Calculated properties

| compound | space group | functional | result |
|---|---|---|---|
| Bi3VO7 | P-1 | r2SCAN+rVV10 | unit cell volume 670.1 Å³; number of formula units Z 4; volume per atom 15.23 Å³ |
| CdZn5S4Se2 | No. 156 | PBEsol | cell volume 252.7 Å³; number of formula units Z 1; volume per atom 21.06 Å³ |
| Ca3Mg3In2 intermetallic | No. 189 | r²SCAN | unit cell volume (8 atoms) 235.0 Å³ |
| MgBe3Po4 | No. 215 | HSE06 | volume of the unit cell 222.0 Å³; number of atoms in the cell 8 |
| strontium cobalt fluoride (SrCoF6) | No. 12 | r2SCAN+U | cell volume V (Z = 2) 194.4 Å³ |
| lead tin titanium sulfide (Pb2SnTiS6) | No. 25 | rVV10 | unit cell volume (10 atoms) 262.3 Å³ |
| yttrium iron silicide (Y2FeSi4) | No. 38 | r²SCAN | unit cell volume 253.7 Å³; number of formula units Z 2; volume per atom 18.12 Å³ |
| NaTl-type LiCd | No. 227 | PBE | cell volume (Z = 8) 303.2 Å³ |
| uranium iron boride (UFe4B) | No. 191 | MACE-MPA-0 (machine-learned potential) | volume of the unit cell (12 atoms) 147.9 Å³; volume per atom 12.32 Å³ |
| rocksalt HgS | - | PBEsol | volume of the unit cell (8 atoms) 163.1 Å³; volume per atom 20.39 Å³ |
| platinum palladium telluride (PtPdTe4) | No. 14 | PBEsol | unit cell volume 285.4 Å³; number of atoms in the cell 12 |
| Ti2SeS | No. 44 | PBEsol | unit cell volume 123.5 Å³; number of formula units Z 2 |
| IrN2 | P21/c | N12 | cell volume (12 atoms) 108.0 Å³ |
| beta-cristobalite-type GeO2 | No. 122 | PET-OMAD-S (machine-learned potential) | unit-cell volume (12 atoms) 193.5 Å³ |
| KCu2Cl4F | P-1 | r²SCAN | cell volume (Z = 8) 1459 Å³; volume per atom 22.79 Å³ |
| potassium strontium oxide (K6SrO4) | No. 186 | r²SCAN | unit cell volume (Z = 2) 460.2 Å³ |